Calculated properties

| Formula | Space group | Method | Result |
|---|---|---|---|
| TiAg | #51 | PET-OMat-S (machine-learned potential) | cell volume (4 atoms) 69.07 Å³ |
| rock-salt NaF | - | rVV10 | unit-cell volume (Z = 4) 99.52 Å³ |
| Zr3ZnGa3Ge2 | #189 | r²SCAN | unit cell volume (Z = 1) 156.5 Å³; volume per atom 17.39 Å³ |
| PtCoCuAl2 | #8 | PET-OMat-S (machine-learned potential) | cell volume (10 atoms) 146.1 Å³ |
| Al4BP5 | #160 | HSE | unit cell volume (hexagonal axes) 563.1 Å³; number of atoms in the cell 30 |
| MgCd3Se2TeS | #6 | GGA-PBEsol | conventional cell volume 224.7 Å³; number of formula units Z 1 |
| In2SbAs | #115 | LAK | unit cell volume 134.6 Å³; number of atoms in the cell 4; volume per atom 33.66 Å³ |
| Ta4Cu3 | #191 | GGA-PBEsol | unit cell volume 104.2 Å³; number of formula units Z 1 |